First-principles data

| compound | symmetry | functional | result |
|---|---|---|---|
| BaSr2As2 (barium strontium arsenide) | P-3m1 | r2SCAN and r2SCAN+rVV10 | ε_∞ 6.53; vibrational part of the static dielectric constant 7.79; refractive index 2.56; birefringence magnitude 0.069; optical reflectivity at photon energies below E_g 0.191; clamped-ion polarisability 27.7 Å³ per formula unit |
| LiNH3At | P21 | r2SCAN+rVV10 shifted to the HSE06 gap | static index of refraction (electronic only) 1.79; ε_∞ 3.21; refractive index at 589 nm 1.84; static electronic birefringence 0.047; birefringence at a wavelength of 589 nm 0.053; Abbe number (ν_d) 23 |